* Cd4 Po1 Se3 in Pmm2: r2SCAN+rVV10 shifted to the HSE06 gap static refractive index n(0) 2.74, high-frequency relative permittivity 7.51, refractive index at 589 nm 2.82, Δn (long-wavelength limit) 0.111, birefringence at 589 nm 0.039, direct-transition absorption onset at α = 1 × 10⁴ cm⁻¹ 0.77 eV